Simulation summary

Task: estimate the HSE06+D3 result for PbSe2 [P-3m1].
Answer: magnetic moment per atom 0.00 μ_B/atom

Q: What does r²SCAN give for La2CuAlS5 [Cmc21]?
A: The avg. on-site spring constant k of La is 121 N/m, the avg. on-site spring constant k of Cu is 87 N/m, the avg. on-site spring constant k of Al is 143 N/m and the avg. on-site spring constant k of S is 117 N/m.

Q: What does r2SCAN with HSE06 band edges give for Ti on Ta's site in Sr2RhTaO6 [I4/m] (in the growth that favours it most) (remark: further charges may be stable)?
A: The defect formation energy E^f for a mid-gap Fermi level is -0.49 eV.

Task: estimate the r²SCAN result for NiIr [C2/m].
Answer: single-crystal elastic constant C44 181 GPa, single-crystal elastic constant C55 118 GPa, single-crystal elastic constant C66 130 GPa, single-crystal elastic constant C15 9.6 GPa, single-crystal elastic constant C25 19.7 GPa and single-crystal elastic constant C35 -65.0 GPa

Task: estimate the r²SCAN result for Bi2ScO6 [P321].
Answer: Bi 6s partial density of states at the Fermi level per eV per Bi atom 0.24, Bi 6p partial density of states at the Fermi level per eV per Bi atom 0.027, Sc 3d partial density of states at the Fermi level per eV per Sc atom 0.059 and O 2p partial density of states at the Fermi level per eV per O atom 0.21

Task: estimate the HSEsol result for Sn2SSe3 [Pmm2].
Answer: theoretical energy gap 0.00 eV

Q: What does r²SCAN give for CsCm2F8 [C2/m]?
A: The theoretical VBM-to-CBM gap of the insulating spin channel is 5.43 eV.

Q: What does PBEsol give for Cs2SeI4 [I4/mmm] (+3% equibiaxial strain in (001))?
A: The frequency of the lowest Γ-point optical mode (negative values denote imaginary frequencies) is 16.01 cm⁻¹, the mean clamped-ion dielectric constant is 3.791 and the orientationally averaged refractive index in the long-wavelength limit is 1.947.

Q: What does r2SCAN with HSE06 band edges give for MoSi2 on ZnS(110) (remark: this method failed a lab check: a barrier's change between two contacts on one III–V crystal; this method failed a lab check: a barrier's change between two nitrides or other such compounds on Si or Ge)?
A: The barrier height ΦBn is 1.53 eV and the barrier height ΦBp is 1.83 eV.

Q: What does r2SCAN + spin-orbit coupling give for BaSeS2 [P-421m]?
A: The thermopower S (undoped, a direction, 900 K) is -398 μV K⁻¹ and the Sc (undoped, 900 K) is -345 μV K⁻¹.

Task: estimate the r²SCAN result for La2HfZrPt2 [Ibam].
Answer: Im ε_inter at ħω = 0.5 eV 22, Im ε_inter at ħω = 0.75 eV 17, Im ε_inter at ħω = 1 eV 16, Im ε_inter at ħω = 1.25 eV 19, Im ε_inter at ħω = 1.5 eV 21 and Im ε_inter at ħω = 2 eV 19

Task: estimate the r2SCAN+rVV10 result for K7TaAs4 [Pmn21].
Answer: mean Bader effective charge QB of K 0.74 e, mean Bader effective charge QB of Ta 1.40 e and mean Bader effective charge QB of As -1.65 e

Q: What does r²SCAN give for La(IO3)3 [Cc]?
A: The first-neighbor distance r(I–O) is 1.79 Å and the first-neighbor distance r(La–O) is 2.41 Å.

Task: estimate the r2SCAN and r2SCAN+rVV10 result for In2GeTe6 [C2/c].
Answer: high-frequency dielectric constant ε∞ 11.0, ε_ion 21.4, refr. index 3.32, birefringence 0.928, optical reflectivity at photon energies below Eg 0.288 and electronic contribution to the polarizability 62.2 Å³ per formula unit

Q: What does r2SCAN with HSE06 band edges give for Zr2Si on 4H-SiC(000-1) (remark: this method failed its lab check)?
A: The barrier height ΦBn is 1.44 eV and the barrier height ΦBp is 1.70 eV.

Q: What does MACE-MPA-0 (machine-learned potential) give for a neutral Pt vacancy defect (site 1 of 2) in TiSnPt2S8 [P3m1] (36-atom supercell, elemental reference states) (remark: doubtful: it includes the strain energy of another functional's geometry)?
A: The formation energy is 3.61 eV.